cubic Cs2BaSb (F-43m, no. 216); DFT-r2SCAN; E_form: -0.41 eV atom⁻¹
orthorhombic ordered Sr1.5Ca1.5Zn (Pmm2, no. 25); BEEF-vdW (remark: doubtful: it includes the strain energy of another functional's geometry); E_form: -0.11 eV atom⁻¹